- LiZnTiVN4 in I-4: Meep, on r2SCAN with the gap of HSE06 extinction ratio of the wire grid at 248 nm 49.5 dB, TM transmittance of the wire-grid polarizer at 248 nm 40 %
- Ag₂CdGeO₄ in I-4: Meep, on r2SCAN extinction ratio of the wire grid at 248 nm 12.5 dB, TM transmittance of the wire-grid polarizer at 248 nm 60 %
- BaSrNiWO₆ in F-43m: Meep, on r2SCAN+U with the gap of HSE06 extinction ratio of the wire grid at 248 nm 10.7 dB, TM transmittance of the wire-grid polarizer at 248 nm 62 %
- hexagonal perovskite Ba₃MgIr₂O₉: Meep, on r2SCAN extinction ratio of the wire grid at 248 nm 5.1 dB, TM transmittance of the wire-grid polarizer at 248 nm 82 %
- Tl2Ti2O7 in C2/m: Meep, on r2SCAN with the gap of HSE06 extinction ratio of the wire grid at 248 nm 16.6 dB, TM transmittance of the wire-grid polarizer at 248 nm 58 %
- monoclinic CaC₂-III: Meep, on r2SCAN with the gap of HSE06 extinction ratio of the wire grid at 248 nm 7.4 dB, TM transmittance of the wire-grid polarizer at 248 nm 76 %